r²SCAN with spin–orbit coupling gives rhombohedral Ra<sub>2</sub>PBr (#166) an energy separation of the spin-split valence bands of 0.00 meV, a valence-band spin-splitting coefficient α of 0.00 eV Å, a spin splitting Δ<sub>CB</sub> of 0.00 meV and a spin-splitting coefficient α<sub>CB</sub> of 0.00 eV Å.
r²SCAN with spin–orbit coupling predicts that orthorhombic BiCa<sub>3</sub>Te (#64) has an energy separation of the spin-split valence bands of 0.00 meV, a valence-band spin-splitting coefficient α of 0.00 eV Å, a spin splitting Δ<sub>CB</sub> of 0.00 meV and a spin-splitting coefficient α<sub>CB</sub> of 0.00 eV Å.
r²SCAN with spin–orbit coupling gives tetragonal Zn<sub>2</sub>TlCs<sub>2</sub>F<sub>7</sub> (#139) an energy separation of the spin-split valence bands of 0.00 meV, a valence-band spin-splitting coefficient α of 0.00 eV Å, a spin splitting Δ<sub>CB</sub> of 0.00 meV and a spin-splitting coefficient α<sub>CB</sub> of 0.00 eV Å.
r²SCAN with spin–orbit coupling predicts that monoclinic OsCa<sub>2</sub>N<sub>4</sub> (#4) has an energy separation of the spin-split valence bands of 31 meV, a spin splitting Δ<sub>CB</sub> of 0.00 meV and a spin-splitting coefficient α<sub>CB</sub> of 0.08 eV Å.
r²SCAN with spin–orbit coupling gives tetragonal BeNa<sub>2</sub>SiSe<sub>4</sub> (#82) an energy separation of the spin-split valence bands of 7 meV, a valence-band spin-splitting coefficient α of 0.18 eV Å and a spin splitting Δ<sub>CB</sub> of 0.00 meV.
r²SCAN with spin–orbit coupling gives hexagonal SnFrP (#186) an energy separation of the spin-split valence bands of 81 meV, a spin splitting Δ<sub>CB</sub> of 45 meV and a spin-splitting coefficient α<sub>CB</sub> of 0.95 eV Å.
r²SCAN with spin–orbit coupling predicts that TlReO4 (P21/c) has an energy separation of the spin-split valence bands of 0.00 meV, a valence-band spin-splitting coefficient α of 0.00 eV Å, a spin splitting Δ<sub>CB</sub> of 0.00 meV and a spin-splitting coefficient α<sub>CB</sub> of 0.00 eV Å.
r²SCAN with spin–orbit coupling predicts that orthorhombic Ca<sub>2</sub>Ge has an energy separation of the spin-split valence bands of 0.00 meV, a valence-band spin-splitting coefficient α of 0.00 eV Å, a spin splitting Δ<sub>CB</sub> of 0.00 meV and a spin-splitting coefficient α<sub>CB</sub> of 0.00 eV Å.